Simulation summary

r2SCAN run on Rh3Hf5 (P4/mmm) finished: colour CIELAB (L*) = 78, colour CIELAB (a*) = -1, colour CIELAB (b*) = 7, colour CIELAB (C*) = 7
r2SCAN with HSE06 band edges run on MgBaTe2O7 (Ama2), Te monovacancy, 4b position, fractional coordinates 0.25, 0.43, 0.26 (remark: further charges may be stable) finished: transition level above valence band (+3/+2) = 0.50 eV, transition level below conduction band (+3/+2) = 3.31 eV, transition level above valence band (+2/+1) = 0.59 eV, transition level below conduction band (+2/+1) = 3.22 eV, transition level above valence band (+1/0) = 1.67 eV, transition level below conduction band (+1/0) = 2.15 eV
r2SCAN+rVV10 run on single-layer GaS on a Pd(111) electrode finished: unrelaxed work of separation = 1.14 J/m², spacing = 2.22 Å, work function of the contact = 5.36 eV, change of vacuum level on adding the sheet = -0.677 eV
r2SCAN run on Zn2CoLa5 (Pbam) finished: plasma frequency = 2.31 eV, rms Fermi velocity = 2.30 ×10⁵ m/s, resistivity times mean free path = 22.3 ×10⁻¹⁶ Ω m², lowest plasma frequency = 1.76 eV, highest plasma frequency = 2.97 eV, resistivity times mean free path along best axis = 13.7 ×10⁻¹⁶ Ω m²